Simulation summary

Be2Li2SiTe5 in #1; DFT-r2SCAN; cell volume (Z = 1) 263.0 Å³; volume per atom 26.30 Å³
VCo3Ni4 in I4/mmm; DFT-r2SCAN; volume of the conventional unit cell (Z = 2) 173.6 Å³
Hg2Au2La in #139; MACE-MPA-0 (machine-learned potential); conventional cell volume 248.9 Å³; number of atoms in the cell 10
theta-Al13Fe4 in #12; optB86b-vdW; unit cell volume 1450 Å³; number of atoms in the cell 102
Ir6NbHf2Sc3 in #65; DFT-HSE06; volume of the unit cell 401.9 Å³; number of formula units Z 2
NiCoB in #69; DFT-PBEsol; unit cell volume 201.2 Å³; number of formula units Z 8
C8H9IN2O3 in #2; r2SCAN+D3(BJ); cell volume V (Z = 2) 510.2 Å³
CuIrC4 in #65; r2SCAN+rVV10; volume of the unit cell (Z = 2) 129.1 Å³
Ga3AsP2 in Cc; GFN1-xTB (tight binding); unit cell volume 550.3 Å³; number of formula units Z 4
VNbLi2S4 in #187; DFT-r2SCAN; unit-cell volume 122.2 Å³; number of atoms in the cell 8
GdCa4O4N in #87; DFT-r2SCAN; unit-cell volume (Z = 2) 284.8 Å³
MoHf3N4 in #12; DFT-r2SCAN; unit-cell volume 178.6 Å³; number of formula units Z 2